Simulation summary

When ordered Mg0.25Zn0.75S0.25Te0.75 in Amm2, orthorhombic (+1% uniaxial deformation along [100]) is calculated with HSE06 hybrid DFT, the longest distance from Zn to its first shell of neighbours is 2.698 Å and the mean transverse strain is -0.284 %.